Simulation summary

According to r2SCAN+rVV10, Au(111) on ScNbO$_{4}$(010) (remark: this method failed a lab check: work of separation) has a W$_{sep}$ of 0.640 J m-2.
According to r2SCAN+rVV10, Pt(111) on WO$_{3}$($\bar{1}$01) (monoclinic tungsten trioxide type) (remark: this method failed a lab check: a work of adhesion's change between two substrates) has a W$_{sep}$ of 0.430 J m-2, an effective work of adhesion min(W$_{sep}$, 2γ_metal) of 0.430 J m-2 and a θ$_{c}$ of 143 deg.
At the r2SCAN+rVV10 level, Mg(0001) on NbRu(110) shows a W$_{sep}$ of 2.76 J m-2, a shortest interatomic distance across the interface of 2.64 Å and a CPD of -0.687 eV.
According to r2SCAN+rVV10, Zr(0001) on LaYO$_{3}$(110), coincidence cell 4 (remark: this method failed a lab check: work of separation) has a W$_{sep}$ of 1.86 J m-2.
At the r2SCAN+rVV10 level, Fd-3m Fe3O4(100) on Fm-3m Al(100) shows a W$_{sep}$ of 2.07 J m-2, a shortest interatomic distance across the interface of 1.78 Å and a CPD of 0.51 eV.
According to r2SCAN+rVV10, ScVO$_{4}$(100) on Te(10$\bar{1}$0) has a W$_{sep}$ of 0.329 J m-2, a shortest interatomic distance across the interface of 3.10 Å and an interface dipole barrier of 0.475 eV.
At the r2SCAN+rVV10 level, InSiTe$_{3}$(0001) on Ba$_{2}$PbO$_{4}$(112) shows a W$_{sep}$ of 0.73 J m-2, a shortest interatomic distance across the interface of 1.60 Å and an interface dipole barrier of 0.84 eV.
According to r2SCAN+rVV10, R-3m RbLuS2(10-14) on R-3m TlBiS2(10-14) has a W$_{sep}$ of 0.928 J m-2, a shortest interatomic distance across the interface of 2.70 Å and an interface dipole barrier of -0.601 eV.
At the r2SCAN+rVV10 level, α-W(110) on Pd$_{3}$S(110) shows a W$_{sep}$ of 4.00 J m-2, a shortest interatomic distance across the interface of 2.37 Å and a CPD of -0.590 eV.
At the r2SCAN+rVV10 level, Na(110) on NbC(001) (rock salt type) shows a W$_{sep}$ of 1.01 J m-2, an effective work of adhesion min(W$_{sep}$, 2γ_metal) of 0.526 J m-2, a θ$_{c}$ of 0 deg and an interfacial separation of 2.54 Å.
According to r2SCAN+rVV10, Ni$_{2}$Si(001) on ScAlN$_{2}$(100) [wurtzite (11-20)] (remark: this method failed a lab check: work of separation) has a W$_{sep}$ of 2.50 J m-2.
At the r2SCAN+rVV10 level, PbSe(110) on MoO$_{3}$(100) shows a W$_{sep}$ of 0.294 J m-2, a shortest interatomic distance across the interface of 2.70 Å and an interface dipole barrier of -1.74 eV.